Simulation summary

At the HSE06 hybrid DFT level, SrBiRuO₆ [P312, #149] shows a magnetic moment of 0.00 μB/formula unit.